Calculated properties

r²SCAN predicts that Sr3Ca3Pd4 (Amm2) has an unscreened free-carrier plasma energy ħω_p of 2.15 eV, a smallest principal Drude plasma energy ħω_p of 1.83 eV, an energy of the lowest-lying plasmon of 7.08 eV, a plasmonic quality factor −ε_1/ε_2 at 633 nm of 0.52, a solar absorptance of an opaque sample of 42 % and a light transmittance τ_v of a 10 nm layer of 40 %.

r²SCAN+rVV10 predicts that LiRaSb (P6₃/mmc) has an in-plane electron effective mass m*_ab of 0.35 m_e and an electron effective mass m_e* along the c direction of 0.28 m_e.

r²SCAN gives double perovskite Ba₂CaTeO₆(110) (terminated by 2 O, with Ba₂CaTeO₂ beneath) a surface energy σ of 1.26 J m-2.

Boltzmann equation in r²SCAN+U predicts that MgFeTi₄O₁₀ (Amm2) has a proportion of κ_lat due to intermode phonon tunnelling at 300 K (Boltzmann transport, r²SCAN+U) of 9.79 % and an average phonon linewidth-to-frequency ratio at 300 K from the Boltzmann transport equation with r2SCAN+U of 2.99 %.